Simulation summary

Compound	Symmetry	Case	Method	Remark	Result	measured
C12H8Br2CuN2O5	P-1, triclinic	-	HSE06	-	theoretical band gap Eg 3.85 eV	-
Co2RhGa4	I4/mmm, tetragonal	-	r2SCAN	-	resistivity–mean free path product along the worst axis 18.3 ×10⁻¹⁶ Ω m²	-
Au12In5Si2	C2/m, monoclinic	-	r2SCAN	-	n(Si 3p) per atom summed over filled states 3.0; occupied Si 3p band centre relative to EF -4.73 eV	-
HfZrTiS6	R3	-	r²SCAN+D3(BJ)	-	cell volume per atom 21.4 Å³/atom	-
SrTiTeO6	P-31c	-	r2SCAN	-	E(VB) − E(VB−1) 0.00 eV	-
In6GaAs7	R3	-	PBEsol	-	stiffness matrix element C44 24.47 GPa; ν_VRH 0.291; empirical Vickers hardness estimate 4.194 GPa; vL (polycrystal) 4.115 km s⁻¹; aggregate shear-wave velocity VS 2.234 km s⁻¹; Debye temperature ΘD from the average sound velocity 246.3 K	-
WCoNiRu	Pmmm	-	r2SCAN	-	Vzz(W) 2.02 ×10²¹ V/m²; EFG asymmetry parameter η at the W site 0.68; Vzz(Co) 2.39 ×10²¹ V/m²; EFG asymmetry parameter η at the Co site 0.58; unsigned quadrupole coupling constant (QCC) of Co 24.3 MHz; highest pure quadrupole resonance frequency of cobalt 5.02 MHz	-
BaSrHf2O6	I-42m, tetragonal	-	r2SCAN	-	energy above the hull (EAH) 14 meV atom⁻¹; cohesive energy Ec 7.00 eV atom⁻¹; ρ 7.96 g cm⁻³; formation energy with SOC -3.637 eV atom⁻¹	-
cubic ReO3	Pm-3m, cubic	3 GPa	HSE06	-	theoretical band gap Eg 0.00 eV	ReO3 (Pm-3m) at ambient pressure: band gap = 0 eV (metallic, no gap)
LaFeGe2O7	P21/c, monoclinic	-	r²SCAN+U	-	bulk modulus divided by modulus of rigidity 2.49; longitudinal wave speed cL 6.28 km s⁻¹; transverse elastic wave velocity vt 3.21 km s⁻¹; average speed of sound 3.60 km s⁻¹; Debye characteristic temperature 456 K; minimum lattice thermal conductivity 1.3 W/mK	-
K2PbP4O12	I-4, tetragonal	-	r2SCAN	-	average vibrational frequency of the potassium atoms 111 cm-1; average vibrational frequency of the lead atoms 75 cm-1; average vibrational frequency of the phosphorus atoms 628 cm-1; average vibrational frequency of the oxygen atoms 509 cm-1	-
Ba3LaFe2O9	P-3m1	-	PBEsol+DMFT	-	maximum long-time d-shell magnetic moment in the paramagnetic phase 3.410 μB; maximum equal-time d-shell moment 3.615 μB	-
LiScI4	C2/m, monoclinic	-	r²SCAN shifted to the HSE06 gap with spin–orbit coupling	-	refractive index at 589 nm at 59° to the c axis 2.23; refractive index along the b axis at 589 nm 2.37; refractive index at 589 nm in a direction 31° from the a axis 2.42	-
SrCaF4	R-3m, rhombohedral	S-on-F substitution, direct coordinates 0 0 0.13, Wyckoff symbol 6c	r²SCAN with HSE06 band edges	further charges may be stable	(0/1-) acceptor level above the valence band 4.85 eV; (0/1-) acceptor level below the conduction band 4.19 eV	-
orthorhombic SrSnO3	Pnma, orthorhombic	Cl-on-O substitution, 4c site (0.49, 0.25, 0.57), most favorable growth conditions for this defect	r²SCAN with HSE06 band edges	further charges may be stable	defect formation energy at the valence band maximum (q = 0) 3.35 eV	-
Ta2Mo3	R-3m, rhombohedral	-	r2SCAN	-	resistivity–mean free path product along the worst axis 12.9 ×10⁻¹⁶ Ω m²	-
CsRb2NbSe3Te	Cm, monoclinic	+3% [010] uniaxial strain, lateral dimensions fixed	r2SCAN	-	frequency of the lowest Γ-point optical mode (negative values denote imaginary frequencies) 25.29 cm-1	-
HfO	P-62m, hexagonal	-	LAK	doubtful: the gap is so narrow that the bands may be crossed or inverted	theoretical direct gap Eg,dir 0.455 eV	-
Sr8MgMn6O20	P1	-	r²SCAN+U	-	average Bader volume of Sr 16.4 Å^3; average Bader volume of Mg 4.8 Å^3; average Bader volume of Mn 7.2 Å^3; average Bader volume of O 13.6 Å^3	-
PtGaO2	R-3m, rhombohedral	(10-11) surface, half a plane of Ga termination above O	r2SCAN	-	direction-averaged surface stress (tensile positive) 0.2 N/m	-
MgCo2In	P4/mmm	-	PBEsol	-	DOS near EF (about ±0.2 eV) 0.971 states/eV per atom; mean Fermi speed 2.481 10⁵ m/s; arithmetic mean of the Voigt and Reuss shear moduli 76.32 GPa; Young's modulus (Voigt–Reuss–Hill average) 192.5 GPa; stiffness matrix element C11 250.7 GPa; stiffness matrix element C12 46.48 GPa	-
Nb4Te5S3	Cm	-	rVV10	-	incompressibility 35 GPa	-
Pd5TlAs	P4/mmm, tetragonal	-	RPBE	+2.04 eV on another face	Ead of O using RPBE 1.691 eV	-
CsTl2Fe3O6	P321, trigonal	-	r²SCAN+rVV10	-	ΔEf -1.51 eV atom⁻¹	-
tetragonal Na3SbS4	P-421c, tetragonal	-	r2SCAN	-	incompressibility 23 GPa	-
Cs2PoAt6	Fm-3m, cubic	Al-on-Po substitution, substitution level 1/4	DSH	-	highest spin moment of any atom 0.136 μB	-
Mn3Co4Ga	I4/mmm, tetragonal	-	HSEsol	-	magnetic moment per atom 2.02 μB per atom	-
melt-quenched amorphous Si24.3Al13Zr3.2O29.1N30.3	-	-	r²SCAN+rVV10	a learned potential made the glass	Cahill minimum lattice thermal conductivity at 300 K 1.4 W/mK; Cahill minimum lattice thermal conductivity κ_min at high temperature 1.9 W/mK; vL 8.33 km s⁻¹; shear sound velocity 4.69 km s⁻¹	-
ScCuSn	F-43m, cubic	-	r2SCAN	-	magnetic moment per atom 0.00 μB per atom	-
C6H8AgN3O2	P21, monoclinic	-	r²SCAN+rVV10	-	energy above the hull (EAH) 181 meV atom⁻¹; cohesive energy Ec 4.68 eV atom⁻¹; ρ 2.38 g cm⁻³	-
NbB2	I41/amd, tetragonal	-	r2SCAN	-	hyperbolic window width 0.00 eV; mean ε2 over 800–2500 nm (interband only, no Drude term) 47	-
Cs2CaCuCl6	I4/mmm	-	r²SCAN+rVV10	-	magnetic moment per atom 0.00 μB per atom	-